Simulation summary

r²SCAN+U+rVV10 shifted to the HSE06 gap run on hexagonal CsNiI₃ (space group P6₃/mmc) finished: theoretical absorption onset relative to the band gap = 0.26 eV, direct absorption onset at α = 10 μm⁻¹ = 3.00 eV, direct contribution to the absorption coefficient at 589 nm = 0.00 per μm, ideal PCE at 0.5 μm absorber thickness (direct transitions only) = 5.9 %
r²SCAN+U shifted to the HSE06 gap run on monoclinic Rb₇Fe₂O₈ (space group P2₁/c) finished: theoretical absorption onset relative to the band gap = 0.01 eV, direct absorption onset at α = 10 μm⁻¹ = 1.63 eV, direct contribution to the absorption coefficient at 589 nm = 0.80 per μm, ideal PCE at 0.5 μm absorber thickness (direct transitions only) = 27.3 %
r²SCAN shifted to the HSE06 gap run on Mn4Si7 (space group P-4c2) finished: theoretical absorption onset relative to the band gap = 0.44 eV, direct absorption onset at α = 10 μm⁻¹ = 1.46 eV, direct contribution to the absorption coefficient at 589 nm = 62 per μm, ideal PCE at 0.5 μm absorber thickness (direct transitions only) = 20.0 %
r²SCAN shifted to the HSE06 gap run on orthorhombic LiB₆C (space group Amm2) finished: theoretical absorption onset relative to the band gap = 1.02 eV, direct absorption onset at α = 10 μm⁻¹ = 4.05 eV, direct contribution to the absorption coefficient at 589 nm = 0.00 per μm, ideal PCE at 0.5 μm absorber thickness (direct transitions only) = 2.8 %